{"compound": "PrRbSe2", "space_group": "R-3m, No. 166", "system": "external pressure of 0.5 GPa", "method": "r²SCAN", "remark": "doubtful", "electronic DOS in a window of about ±0.2 eV centered on the Fermi energy [states/eV per atom]": 0.800}